compound	symmetry	method	result
thortveitite (scandium disilicate)	-	PBEsol	cell volume 253.7 Å³; number of formula units Z 2; volume per atom 11.53 Å³
O8 Ta1 Ti4	C2/m, monoclinic	r2SCAN+U+rVV10	conventional cell volume 311.5 Å³; number of formula units Z 2
Ir3 Si1 Y2	R-3m, rhombohedral	r2SCAN	cell volume V (hexagonal axes) 312.1 Å³; number of atoms in the cell 18
Pt2 Sb1 Sn1	Pmmn, orthorhombic	r2SCAN	cell volume V 164.5 Å³; number of formula units Z 2; volume per atom 20.56 Å³
Si1 W1 Zr1	P3m1, trigonal	PET-OMat-S (machine-learned potential)	conventional cell volume (Z = 1) 55.02 Å³
Al3 As5 Ga2	C2, monoclinic	r2SCAN	unit cell volume 456.5 Å³; number of formula units Z 2
B1 Bi1 Ca1 S4	C2/m, monoclinic	PBEsol	volume of the unit cell (28 atoms) 628.7 Å³
Cu2 Nb1	Immm, orthorhombic	r2SCAN	volume of the unit cell (Z = 2) 82.18 Å³
La3Si3F2	Cmcm	r2SCAN+rVV10	unit-cell volume (32 atoms) 664.3 Å³
As2 Cu1 Fe2 Na1	P4/nmm, tetragonal	r2SCAN	unit cell volume 192.7 Å³; number of atoms in the cell 12; volume per atom 16.06 Å³
Nb1 P1 Ru1	Pnma, orthorhombic	r2SCAN	unit cell volume (12 atoms) 169.1 Å³
Cu1 Mg1 O2	Cmme, orthorhombic	r2SCAN+rVV10	cell volume V 148.3 Å³; number of formula units Z 4
Al1 Ni2 Sb1 Zr2	I-42d, tetragonal	PBEsol	unit cell volume (Z = 4) 428.0 Å³
Bi2 Ca1 Mg2	P-3m1, trigonal	PW91	unit cell volume 154.6 Å³; number of atoms in the cell 5
Hg1 Ta3	Pm-3n, cubic	vdW-DF-cx	conventional cell volume (Z = 2) 144.3 Å³
SiGeP2O	P21	r2SCAN	cell volume 191.6 Å³; number of atoms in the cell 10